Computed values

formula  symmetry  theory  remark  total spin moment [μB per formula unit]
Ag4Ta7SbF48  P1  r2SCAN+D4  the magnetic order is undecided  4.00